Computed values

Calculations on CeCs2Cl4F2 (C2/m, No. 12) with r²SCAN+rVV10 yield an average QTAIM atomic volume of Cs of 36.6 Å3, an average QTAIM atomic volume of Ce of 16.9 Å3, an average QTAIM atomic volume of Cl of 33.1 Å3 and an average QTAIM atomic volume of F of 18.5 Å3.
With r²SCAN, we obtain for VWMn2 (P4/mmm) an average QTAIM atomic volume of V of 11.1 Å3, an average QTAIM atomic volume of W of 16.9 Å3 and an average QTAIM atomic volume of Mn of 12.8 Å3.
Calculations on SrNiZr2N4 (Cmcm) with r²SCAN yield an average QTAIM atomic volume of Sr of 16.1 Å3, an average QTAIM atomic volume of Ni of 9.6 Å3, an average QTAIM atomic volume of Zr of 11.0 Å3 and an average QTAIM atomic volume of N of 14.0 Å3.
With r²SCAN, we obtain for La2Pd2Si (Immm) an average QTAIM atomic volume of La of 22.1 Å3, an average QTAIM atomic volume of Pd of 21.8 Å3 and an average QTAIM atomic volume of Si of 23.7 Å3.